Computed values

RaSr2Cd6As6 (radium strontium cadmium arsenide) [P-31m, trigonal]
functional: LAK
remark: doubtful: it includes the strain energy of another functional's geometry
energy of mixing ΔE_mix (reference states: RaCd2As2 and SrCd2As2, both in space group P-3m1): 12.88 meV atom⁻¹